Calculated properties

## Ca<sub>4</sub>Al<sub>2</sub>Si<sub>2</sub>O<sub>11</sub> [C2, #5], titanium atom occupying an aluminum lattice site (TiAl)
r²SCAN with HSE06 band edges results
transition level above valence band (-2/-3): 6.17 eV
transition level below conduction band (-2/-3): 0.40 eV

## Na<sub>8</sub>Ga<sub>2</sub>O<sub>7</sub> [P2<sub>1</sub>/c, #14], silicon atom occupying a gallium lattice site (SiGa), site 4e at 0.41 0.2 0.23
r²SCAN with HSE06 band edges results
transition level above valence band (+1/0): 3.90 eV
transition level below conduction band (+1/0): 0.08 eV

## Li3AlF6 [Pna21], interstitial Al
r²SCAN with HSE06 band edges results
remark: further charges may be stable
transition level above valence band (-2/-3): 10.29 eV
transition level below conduction band (-2/-3): 0.41 eV

## AlN [F-43m], O on N's site
HSE06 hybrid DFT results
transition level above valence band (+1/0): 4.48 eV
transition level below conduction band (+1/0): 0.08 eV

## alpha-quartz silicon(IV) oxide [P3<sub>2</sub>21, #154], pair made of a zirconium atom occupying a silicon lattice site and the oxygen vacancy (ZrSi–VO)
HSE06 hybrid DFT results
remark: Zr_Si–v_O(+2) may not be converged
transition level above valence band (+2/0): 3.29 eV
transition level below conduction band (+2/0): 4.49 eV

## Al<sub>2</sub>Sn(BO<sub>3</sub>)<sub>2</sub>F<sub>2</sub> [I4<sub>1</sub>/amd, #141], magnesium atom occupying an aluminum lattice site (MgAl)
r²SCAN with HSE06 band edges results
remark: further charges may be stable
transition level above valence band (0/-1): 1.65 eV
transition level below conduction band (0/-1): 3.68 eV

## Ba<sub>2</sub>Ge<sub>2</sub>Te<sub>5</sub> [Pna2<sub>1</sub>, #33], hydrogen interstitial (H<sub>i</sub>)
r²SCAN+rVV10 with HSE06 band edges results
transition level above valence band (+1/-1): 1.07 eV
transition level below conduction band (+1/-1): 0.28 eV

## CdGa4As4S [R3m], As on S's site
HSE06 hybrid DFT results
transition level above valence band (0/-1): 0.04 eV
transition level below conduction band (0/-1): 1.20 eV

## Ba2TiS4 [P21/m], La on Ba's site, site 2e at 0.21 0.25 0.04
HSE06 hybrid DFT results
transition level above valence band (+1/0): 2.62 eV
transition level below conduction band (+1/0): 0.68 eV

## LuBiO<sub>3</sub> [Pnma, #62], tin atom occupying a bismuth lattice site (SnBi)
HSE06 hybrid DFT results
transition level above valence band (+1/-1): 2.14 eV
transition level below conduction band (+1/-1): 1.82 eV

## Rb<sub>2</sub>GeS<sub>3</sub> [C2/m, #12], hydrogen interstitial (H<sub>i</sub>)
r²SCAN+rVV10 with HSE06 band edges results
transition level above valence band (+1/-1): 2.02 eV
transition level below conduction band (+1/-1): 1.38 eV

## ordered Cd<sub>0.75</sub>Zn<sub>0.25</sub>S [P-43m, #215], lithium atom occupying a zinc lattice site (LiZn)
DD-RSH-CAM results
transition level above valence band (+1/-1): 0.72 eV
transition level below conduction band (+1/-1): 2.21 eV